[r2SCAN] CrRh5Ga4 in Pmmm: electronic DOS at the Fermi energy = 0.42 per eV per atom
[r2SCAN] TiRh3Ga2 in Cmmm: electronic DOS at the Fermi energy = 0.42 per eV per atom
[r2SCAN+rVV10] La4TeS3 in P6_3/mmc: electronic DOS at the Fermi energy = 0.35 per eV per atom
[r2SCAN] Sr2AgAu6Al in C2/m: electronic DOS at the Fermi energy = 0.32 per eV per atom
[r2SCAN] Cu3GaS4 in I-42m: electronic DOS at the Fermi energy = 0.73 per eV per atom
[r2SCAN] NdCo3Ga2 in P6/mmm: electronic DOS at the Fermi energy = 0.62 per eV per atom
[r2SCAN] La2MgZn3Ga4 in P-4m2: electronic DOS at the Fermi energy = 0.31 per eV per atom
[r2SCAN] La5In in P-62m: electronic DOS at the Fermi energy = 1.50 per eV per atom
[r2SCAN] Mo2Mn3Si in R-3m: electronic DOS at the Fermi energy = 0.58 per eV per atom
[r2SCAN] Sr5AuP in P21/m: electronic DOS at the Fermi energy = 0.44 per eV per atom
[r2SCAN] BaPd6As4 in P-6m2: electronic DOS at the Fermi energy = 0.57 per eV per atom
[r2SCAN] Sr3Pd4Ga4 in I-43m: electronic DOS at the Fermi energy = 0.25 per eV per atom
[r2SCAN] La2Pd2Ge in C2/c: electronic DOS at the Fermi energy = 0.24 per eV per atom
[r2SCAN] Ba2Ag5Zn5 in Amm2: electronic DOS at the Fermi energy = 0.48 per eV per atom
[r2SCAN+rVV10] La3ZnO in Imma: electronic DOS at the Fermi energy = 0.62 per eV per atom
[r2SCAN] Sc5SiS4 in I4/m: electronic DOS at the Fermi energy = 0.40 per eV per atom
[r2SCAN] CaAuGa5 in P4/mmm: electronic DOS at the Fermi energy = 0.36 per eV per atom
[r2SCAN] Zr4Pt2O in Fd-3m: electronic DOS at the Fermi energy = 0.81 per eV per atom
[r2SCAN] Ba2Pd3Ga4Ge in P-4m2: electronic DOS at the Fermi energy = 0.52 per eV per atom
[r2SCAN] BaCa2Ga2Al2 in R-3m: electronic DOS at the Fermi energy = 0.47 per eV per atom
[r2SCAN] SrAg in Pnma: electronic DOS at the Fermi energy = 0.52 per eV per atom
[r2SCAN] Fe2CoPtN in P4/mmm: electronic DOS at the Fermi energy = 0.55 per eV per atom
[r2SCAN] Sc3SiC in Pm-3m: electronic DOS at the Fermi energy = 0.47 per eV per atom
[r2SCAN] SrAgSi2 in Cmcm: electronic DOS at the Fermi energy = 0.24 per eV per atom